First-principles data

r2SCAN+rVV10 run on Cs2TeF4 [No. 123] finished: unit cell volume (Z = 1) = 180.2 Å³
MACE-MPA-0 (machine-learned potential) run on FeMgO2 [No. 123] finished: unit cell volume = 42.47 Å³, number of formula units Z = 1
EAM (force field) run on AgAu2 [No. 164] finished: cell volume V = 50.63 Å³, number of atoms in the cell = 3
r²SCAN run on wurtzite GaP [P63mc] finished: volume of the unit cell (Z = 2) = 81.01 Å³